Calculated properties

r²SCAN predicts that AuGe (Fddd) has an E_f of 0.14 eV atom⁻¹.